Simulation summary

- TiFeGe (F-43m): DFT-r2SCAN volume of the conventional unit cell 191.3 Å³, number of atoms in the cell 12
- InGaN₂ (R3m, #160): DFT-PBE cell volume (hexagonal axes) 167.0 Å³, number of atoms in the cell 12
- Cu₂CdGeTe₂Se₂ (C2, #5): HSE06+D3 volume of the conventional unit cell 395.7 Å³, number of atoms in the cell 16
- KTlSn₂Br₆ (R3, #146): vdW-DF-cx (remark: doubtful: it relaxed to a cell whose proportions differ from the given one's by over 8%) volume of the unit cell (hexagonal axes) 1091 Å³, number of atoms in the cell 30
- Ga₅Sb₂AsS₃ (Pmm2, #25): DFT-r2SCAN unit cell volume 283.4 Å³, number of formula units Z 1
- PaTe₂ (P3̄m1, #164): DFT-PBEsol cell volume (3 atoms) 103.5 Å³, volume per atom 34.49 Å³
- TiNb₂MoC₄ (P2₁/m, #11): DFT-r2SCAN volume of the unit cell 172.0 Å³, number of atoms in the cell 16
- MgCdSe₂ (P4/mmm, #123): r2SCAN+D4 cell volume 86.70 Å³, number of formula units Z 1